Within r²SCAN+rVV10, Tl15Sr16AuBr32Cl16 (Cm) is found to have a unit cell volume of 5322 Å³ and a number of formula units Z of 2.